First-principles data

CrRuP2 (Cmc21) / r2SCAN / energy above hull (E_hull) 41 meV atom⁻¹ / cohesive energy 4.73 eV/atom / DOS at EF 0.19 per eV per atom / bare Sommerfeld coefficient 1.80 mJ/(mol K²) / crystal density 6.62 g/cm^3
La6InBi (P4/mmm, no. 123) / r2SCAN / energy above hull (E_hull) 44 meV atom⁻¹ / cohesive energy 4.03 eV/atom / DOS at EF 1.21 per eV per atom / bare Sommerfeld coefficient 22.72 mJ/(mol K²) / crystal density 7.33 g/cm^3 / formation energy E_f calculated with spin–orbit coupling (SOC) -0.484 eV/atom
Rb2Pd3P2 (C2, no. 5) / r²SCAN+rVV10 / energy above hull (E_hull) 0.0 meV atom⁻¹ / cohesive energy 3.67 eV/atom / DOS at EF 0.42 per eV per atom / bare Sommerfeld coefficient 6.86 mJ/(mol K²) / crystal density 5.21 g/cm^3
Sc2RhAl3 (P63/mmc, no. 194) / r2SCAN / energy above hull (E_hull) 0.0 meV atom⁻¹ / cohesive energy 4.86 eV/atom / DOS at EF 0.31 per eV per atom / bare Sommerfeld coefficient 4.44 mJ/(mol K²) / crystal density 4.42 g/cm^3